Calculated properties

La$_3$CoGaS$_7$ in #173, T = 300 K / DFT (r2SCAN) / Λ$_{median}$ of heat-carrying phonons: 45 nm / median heat-carrier speed: 2.3 km s⁻¹ / median lifetime of heat-carrying phonons: 13 ps
SrPb2NpO6 in R3 / r2SCAN+U / Np spin moment magnitude (with SOC): 0.99 Bohr magnetons / net spin moment μ$_S$ from a spin-orbit calculation: 0.94 μB per formula unit
Bi$_{10}$Mo$_3$O$_{24}$ in #5, point defect V$_{\mathrm{Mo}}$, 4c site at fractional coordinates (0.13, 0.96, 0.93), growth optimized for forming this defect / r2SCAN with HSE06 band edges (remark: further charges may be stable; From another starting structure this defect rearranged the whole cell, so a lower form exists, its energies are upper limits, and its levels may be wrong) / defect formation energy at mid-gap: 4.26 eV
Cs$_2$Ba$_3$Cu$_2$Sb$_2$S$_{10}$ in #12 / hybrid DFT (HSE06) / calculated E$_g$^dir: 2.48 eV / calculated band gap including spin-orbit coupling: 2.40 eV / calculated direct band gap with SOC: 2.47 eV
RbMnF$_3$ (111) covered by Hf$_3$Al$_3$C$_5$ (0001) / r2SCAN+rVV10 / shortest film–substrate distance: 1.69 Å / dipole-induced potential shift at the interface: -2.00 eV
NiAg$_2$Cu$_4$ in #160, pressure: 10 GPa / DFT (r2SCAN) / N(E) within ~0.2 eV of E$_F$: 0.380 states/eV per atom / spin polarization near the Fermi level: -22.52 % / maximum atom-resolved spin moment: 0.462 Bohr magnetons
CrPSe$_3$S(1 1 $\bar{1}$) surface in #12, Se-terminated, with Se, P and Cr beneath / r2SCAN+rVV10 / outward relaxation of surface Se atoms relative to the slab center: -0.01 Å
FeSn$_2$ in #140, 2p core orbital of iron, reference: LaFePO, in space group 129 / DFT (r2SCAN) / binding energy relative to the Fermi level: 707.26 eV / shift in binding energy: 0.46 eV / initial-state contribution to the core-level shift: 0.40 eV / screening correction to the initial-state core-level shift: 0.06 eV
TlCu$_7$S$_4$ in #85 / DFT (r2SCAN) / distance to the convex hull: 26 meV/atom / cohesive energy (E$_{coh}$): 3.66 eV/atom / theoretical density: 6.54 g/cc / DFT+SOC formation energy: -0.221 eV/atom
Ag$_2$CdSiSe$_3$S in #8 / r2SCAN with spin–orbit coupling (remark: The undoped crystal's own electrons and holes change the coefficient by 10 μV/K or more up to 10¹⁸ per cm³ at 900 K, and the second set's often at heavier doping and lower temperature too. Those values hang on the gap, and on giving electrons and holes the same relaxation time. r2SCAN usually makes a gap too narrow. HSE06 gives these bands a gap of 1.51 eV) / electrical conductivity per relaxation time σ/τ of the undoped material at 600 K: 0.00060 ×10¹⁸ per Ω m s / electrical conductivity per relaxation time σ/τ of the undoped material at 900 K: 0.023 ×10¹⁸ per Ω m s
Ga$_5$AlN$_3$Sb$_3$(0 1 0) surface in #8, film thickness 16.7 Å / DFT-PBEsol / surface ionisation energy: 4.65 eV
zircon ThGeO$_4$, positive charge carriers (holes) / HSE06 with spin–orbit coupling / largest ratio of power factor to scattering time at 300 K: 47 ×10¹⁰ W/(m K² s) / largest ratio of power factor to scattering time at 600 K: 77 ×10¹⁰ W/(m K² s) / largest ratio of power factor to scattering time at 900 K: 86 ×10¹⁰ W/(m K² s)
CaFeV(P$_2$O$_7$)$_2$ in #1 / r2SCAN+U and HSE06 (remark: signs depend on the cell's orientation) / piezoelectric tensor component e$_{11}$: 0.02 C m⁻² / piezoelectric tensor component e$_{12}$: -0.15 C m⁻² / piezoelectric tensor component e$_{13}$: 0.21 C m⁻² / piezoelectric tensor component e$_{14}$: -0.02 C m⁻² / piezoelectric tensor component e$_{15}$: -0.14 C m⁻² / piezoelectric tensor component e$_{16}$: 0.15 C m⁻²
Sr$_5$SeS$_4$ in #12, point defect Sr$_{\mathrm{i}}$ / r2SCAN+rVV10 with HSE06 band edges (remark: further charges may be stable) / transition level (2+/0) above E$_v$: 3.04 eV / transition level (2+/0) below E$_c$: 0.25 eV
Sc$_5$Se$_2$(1 1 1) surface in #15 / DFT (r2SCAN) / surface energy: 1.06 J/m^2
Ba4SrCl10 in I4/m / r2SCAN+rVV10 / distance to the convex hull: 21 meV/atom / cohesive energy (E$_{coh}$): 4.59 eV/atom / theoretical density: 3.49 g/cc
PbZrO$_3$ in #8 / DFT (r2SCAN) / bulk modulus (K): 116 GPa; vs experiment: PbZrO3 (orthorhombic (I), Pbam): bulk modulus 154 GPa (Birch-Murnaghan fit with K' fixed at 4, high-pressure X-ray diffraction)
a-B$_{38}$N$_{38}$H$_{24}$ (ρ = 3.210 g/cm³) / r2SCAN+rVV10 (remark: a learned potential made the glass; the glass is under strong stress) / phonon heat capacity C$_v$(500 K) in the harmonic approximation: 1.38 J g⁻¹ K⁻¹ / phonon heat capacity C$_v$(600 K) in the harmonic approximation: 1.60 J g⁻¹ K⁻¹
SrMnAuP in P4/nmm / DFT (r2SCAN) / largest on-site spin moment (sphere-integrated): 3.60 Bohr magnetons
Ba$_2$SrCaSb$_2$O in #71 / r2SCAN+rVV10 / root mean square displacement (RMSD) of O along the crystallographic a axis at 298 K: 0.107 Å / r.m.s. amplitude of vibration of oxygen parallel to the b axis at 298 K: 0.084 Å / rms displacement of O along c at 298 K: 0.145 Å
CaSnIrO$_6$ in #163, T = 300 K / DFT (r2SCAN) / phonon frequency below which 50% of the heat is carried for a grain size of 100 nm: 79 cm-1 / phonon frequency below which 90% of the heat is carried for a grain size of 100 nm: 181 cm-1
Mg$_5$Ir in #12 / DFT (r2SCAN) / elastic constant C$_{44}$: 58.5 GPa / elastic constant C$_{55}$: 37.7 GPa / elastic constant C$_{66}$: 57.1 GPa / elastic constant C$_{15}$: -14.4 GPa / elastic constant C$_{25}$: -8.9 GPa / elastic constant C$_{35}$: 28.2 GPa
Rb2SrCaBr6 in P21/c / r2SCAN+rVV10 / distance to the convex hull: 19 meV/atom / cohesive energy (E$_{coh}$): 3.70 eV/atom / theoretical density: 3.61 g/cc
Ti4ON3 in Pm-3m, (110) surface, ending in half a plane of Ti2N2 over Ti2ON / DFT (r2SCAN) / WF: 2.89 eV
hexagonal Sc3In in P63/mmc, (0001) surface, ending in Sc3In over Sc3In / DFT (r2SCAN) / WF: 3.80 eV
MgTiW(PO$_4$)$_3$ in #9 / r2SCAN+U / specific heat capacity at constant volume c$_V$ (T = 298 K): 0.542 J g⁻¹ K⁻¹
ZnIr$_2$Se$_4$ in #227, positive charge carriers (holes) / HSE06 with spin–orbit coupling / largest ratio of power factor to scattering time at 300 K: 26 ×10¹⁰ W/(m K² s) / largest ratio of power factor to scattering time at 600 K: 38 ×10¹⁰ W/(m K² s) / largest ratio of power factor to scattering time at 900 K: 42 ×10¹⁰ W/(m K² s)
DyAgTe$_2$ in #113 / r2SCAN with spin–orbit coupling (remark: The undoped crystal's own electrons and holes change the coefficient by 10 μV/K or more up to 10¹⁸ per cm³ at 900 K, and the second set's often at heavier doping and lower temperature too. Those values hang on the gap, and on giving electrons and holes the same relaxation time. r2SCAN usually makes a gap too narrow. In the DFT code and without spin-orbit coupling, HSE06 gives these bands a gap of 1.42 eV) / intrinsic σ/τ along the a axis at 600 K: 0.00021 ×10¹⁸ per Ω m s / intrinsic σ/τ along the a axis at 900 K: 0.011 ×10¹⁸ per Ω m s / σ$_c$/τ (undoped, 600 K): 0.00031 ×10¹⁸ per Ω m s / σ$_c$/τ (undoped, 900 K): 0.018 ×10¹⁸ per Ω m s
Ba$_2$CaSeO$_6$ in #225, mobile electrons / r2SCAN with spin–orbit coupling / Seebeck coefficient α for a doping density of 1e+18/cm³ at 300 K: -415 μV/K / Seebeck coefficient α for a doping density of 1e+19/cm³ at 300 K: -224 μV/K / Seebeck coefficient α for a doping density of 1e+20/cm³ at 300 K: -76 μV/K / Seebeck coefficient α for a doping density of 1e+21/cm³ at 300 K: -48 μV/K
Mg$_2$CdZn$_2$O$_5$ in #166 / DFT-PBEsol / average volume per atom: 10.2 Å³/atom
a-(TiO$_2$)$_{0.9}$(ZnO)$_{0.1}$ / r2SCAN with HSE06's shift (remark: a learned potential made the glass) / calculated E$_g$ (Tauc): 4.060 eV / refractive index at 633 nm: 2.418
Ag$_2$AlSnTe$_4$ in #82 / r2SCAN+rVV10 / magnetisation μ$_{0M}$: 0.011 T / DOS spin polarization at E$_F$: -5 %